Calculated properties

| formula | space group | theory | electron density-of-states effective mass [m0] | minimum directional electron effective mass [m0] | m*_e along the heaviest axis [m0] | energy of the next band above the CBM at the same k-point, relative to the CBM [eV] | valence-band DOS effective mass [m0] | m_h* along the lightest direction [m0] |
|---|---|---|---|---|---|---|---|---|
| BaCd3Te4 | P3121 | r2SCAN+rVV10 | 0.24 | 0.19 | 0.30 | 0.31 | 2.14 | 1.16 |